Computed values

MnO$_{4}$Se [Pnma, No. 62] by r²SCAN+U => Néel temperature T$_{N}$ 36 K, magnetic transition temperature from mean-field theory (MFT) 44 K, Curie–Weiss temperature -44 K, magnon bandwidth 4.7 meV, highest magnon speed 2.4 km s⁻¹ [experiment: Néel temperature = 30 K (β, ZnSO4 type)]
α-O$_{4}$Sr$_{2}$V [I4/mmm, No. 139] by r²SCAN+U => Néel temperature T$_{N}$ 84 K, magnetic transition temperature from mean-field theory (MFT) 226 K, Curie–Weiss temperature -281 K, magnon bandwidth 114 meV, highest magnon speed 47 km s⁻¹ [experiment: Néel temperature = 8 K (K2NiF4 type, powder, muon spin rotation), Curie-Weiss temperature = 47 K (tetragonal, polycrystal, Curie-Weiss fit above 100 K, SQUID magnetometry)]
Ca$_{3}$MnN$_{3}$ [Cmcm, No. 63] by r2SCAN => Néel temperature T$_{N}$ 77 K, magnetic transition temperature from mean-field theory (MFT) 106 K, Curie–Weiss temperature -129 K, magnon bandwidth 32 meV, highest magnon speed 18 km s⁻¹ [experiment: Ca3MnN3 (phase not stated): Néel temperature = 85 K]
Ca$_{2}$MnN$_{3}$ [C2/c, No. 15] by r2SCAN => Néel temperature T$_{N}$ 60 K, magnetic transition temperature from mean-field theory (MFT) 181 K, Curie–Weiss temperature -181 K, magnon bandwidth 48 meV, highest magnon speed 19 km s⁻¹